Calculated properties

## AuBa2Sn2Zn (space group P-6m2, hexagonal)
r²SCAN results
EFG Vzz (Ba): -3.63 ×10²¹ V/m²
asymmetry parameter η of the Ba EFG tensor: 0.00
magnitude of CQ(Ba): 20.7 MHz
highest Ba NQR frequency: 10.3 MHz
EFG Vzz (Zn): 8.74 ×10²¹ V/m²
asymmetry parameter η of the Zn EFG tensor: 0.00

## Ag4BaMg8 (space group I4/mmm, tetragonal)
r²SCAN results
EFG Vzz (Ba): 4.34 ×10²¹ V/m²
asymmetry parameter η of the Ba EFG tensor: 0.00
magnitude of CQ(Ba): 24.8 MHz
highest Ba NQR frequency: 12.4 MHz
EFG Vzz (Ag): -4.13 ×10²¹ V/m²
asymmetry parameter η of the Ag EFG tensor: 0.26